Simulation summary

Ba2HoSbO6 (space group Fm-3m) / r²SCAN / electron band mass: 0.41 m₀